Simulation summary

According to DFT-r2SCAN, SnGaRh6Ca2Ge2 (P-6m2) has a cell volume V of 213.8 Å³, a number of formula units Z of 1 and a volume per atom of 17.81 Å³. At the DFT-HSE06 level, SnAg2STe2 (P3m1) shows a cell volume V (6 atoms) of 146.4 Å³ and a volume per atom of 24.39 Å³. According to DFT-HSE06, Rh5Ta (Cmmm) has a cell volume V (12 atoms) of 168.8 Å³. According to PET-OMat-S (machine-learned potential), Sn4Cu2Ni (R-3m) has a cell volume V (hexagonal axes) of 418.7 Å³, a number of atoms in the cell of 21 and a volume per atom of 19.94 Å³. At the SevenNet-0 (machine-learned potential) level, CuNiLi2O4 (I-4m2) shows a cell volume V (16 atoms) of 140.0 Å³. According to SevenNet-l3i5 (machine-learned potential), B2 RhMg has a cell volume V of 30.58 Å³, a number of atoms in the cell of 2 and a volume per atom of 15.29 Å³. At the AM05 level, tetragonal GdC2 shows a cell volume V (6 atoms) of 83.94 Å³. According to DFT-r2SCAN, Sr2ScAuS6 (Fm-3m) has a cell volume V of 928.7 Å³ and a number of formula units Z of 4. According to DFT-r2SCAN, K3SbTe3 (R3m) has a cell volume V (hexagonal axes, Z = 3) of 842.4 Å³ and a volume per atom of 40.11 Å³. At the DFT-r2SCAN level, AgThAsO (P4/mmm) shows a cell volume V of 297.8 Å³ and a number of formula units Z of 4. According to DFT-PBEsol, PdTiSi2 (Pmn21) has a cell volume V (8 atoms) of 112.9 Å³. At the DFT-r2SCAN level, Sn4Ag3LiBa2 (P-4m2) shows a cell volume V of 268.3 Å³, a number of atoms in the cell of 10 and a volume per atom of 26.83 Å³. At the DFT-PBEsol level, CoAc5Se4 (R-3m) shows a cell volume V (hexagonal axes, 30 atoms) of 893.4 Å³. According to rev-vdW-DF2, SbNS (P21/c) has a cell volume V (12 atoms) of 354.9 Å³. According to DFT-r2SCAN, Cd3Pd (P63/mmc) has a cell volume V (Z = 2) of 160.6 Å³ and a volume per atom of 20.07 Å³. According to r2SCAN+U, Fe2SrO4 (P21/m) has a cell volume V of 168.8 Å³, a number of formula units Z of 2 and a volume per atom of 12.06 Å³. According to PET-MAD-S 1.6 (machine-learned potential), TiAs (P63/mmc) has a cell volume V (Z = 4) of 138.4 Å³. According to MACE-MPA-0 (machine-learned potential), Hf8O13 (R-3) has a cell volume V (hexagonal axes, 63 atoms) of 901.3 Å³. According to DFT-PBEsol, Ga2AlK3Sb3H3 (Cm) has a cell volume V (24 atoms) of 604.1 Å³ and a volume per atom of 25.17 Å³. At the r2SCAN+rVV10 level, W4SeTe7 (Cm) shows a cell volume V (24 atoms) of 602.1 Å³. At the PBE+U level, Ni2EuGeSb (P4/nmm) shows a cell volume V of 190.1 Å³ and a number of formula units Z of 2. According to DFT-PBE, SnBi2PbO6 (R3) has a cell volume V (hexagonal axes) of 503.3 Å³ and a number of formula units Z of 3. At the DFT-r2SCAN level, NbFe2Ge (Fm-3m) shows a cell volume V of 211.0 Å³ and a number of atoms in the cell of 16. According to DFT-PBE, zinc-blende InP (F-43m) has a cell volume V (8 atoms) of 212.8 Å³. At the DFT-PBE level, VHfO4 (Cmmm) shows a cell volume V (12 atoms) of 136.6 Å³ and a volume per atom of 11.38 Å³. At the DFT-r2SCAN level, Hg2Gd (P6/mmm) shows a cell volume V (Z = 1) of 72.39 Å³ and a volume per atom of 24.13 Å³. According to mBEEF, Pb2ErSbO6 (Fm-3m) has a cell volume V (40 atoms) of 577.5 Å³. According to DFT-r2SCAN, Rh2KP2 (I4/mmm) has a cell volume V (10 atoms) of 199.8 Å³. At the DFT-r2SCAN level, Fe6NbGe6 (P6/mmm) shows a cell volume V of 176.9 Å³, a number of formula units Z of 1 and a volume per atom of 13.61 Å³. At the DFT-PBEsol level, Zn3SrBaO5 (Amm2) shows a cell volume V of 290.5 Å³ and a number of atoms in the cell of 20. According to DFT-r2SCAN, WP4 (C2/c) has a cell volume V of 325.5 Å³ and a number of formula units Z of 4. According to DFT-r2SCAN, Mg8Ce2As7 (R-3m) has a cell volume V (hexagonal axes, Z = 3) of 1160 Å³.